Calculated properties

Q: What does DFT-r2SCAN give for ScNiSn [Pnma]?
A: The unit cell volume (12 atoms) is 215.9 Å³.

Q: What does vdW-DF3-opt2 give for BaCuSO [Pmmm]?
A: The cell volume V is 79.85 Å³, the number of formula units Z is 1 and the volume per atom is 19.96 Å³.

Task: estimate the LAK result for TiTa₂Ir [P4₂/mmc].
Answer: cell volume 136.6 Å³ and number of formula units Z 2

Q: What does PBE+D3(BJ) give for Y₅AsSe₃Te₃ [P3m1]?
A: The unit-cell volume is 336.8 Å³, the number of atoms in the cell is 12 and the volume per atom is 28.07 Å³.

Q: What does HSE06+D3 give for Zr₂TiSe₆ [P3̄1m]?
A: The cell volume (9 atoms) is 222.4 Å³.

Task: estimate the MACE-MPA-0+D3(BJ) (machine-learned potential) result for In₄Si₃GeO₁₄ [P1].
Answer: cell volume 271.9 Å³ and number of formula units Z 1

Task: estimate the DFT (LDA) result for CoInSn₄ [P4/mmm].
Answer: conventional cell volume (Z = 1) 139.8 Å³ and volume per atom 23.30 Å³

Task: estimate the PBE+D3(BJ) result for In₉Ga₃Se₆TeS₅ [P31m].
Answer: cell volume 663.4 Å³ and number of formula units Z 1

Task: estimate the SevenNet-0 (machine-learned potential) result for MnCd₇SeTe₇ [Pmm2].
Answer: cell volume V 557.1 Å³ and number of formula units Z 1

Q: What does PET-OMat-S (machine-learned potential) give for Mg₄PdTl [I422]?
A: The volume of the unit cell is 258.6 Å³ and the number of formula units Z is 2.

Task: estimate the DFT-PBE result for Nowotny–Juza LiZnN.
Answer: unit cell volume 119.2 Å³ and number of atoms in the cell 12

Q: What does MACE-MPA-0 (machine-learned potential) give for 4H-Ge [P63/mmc]?
A: The cell volume V is 188.0 Å³ and the number of atoms in the cell is 8.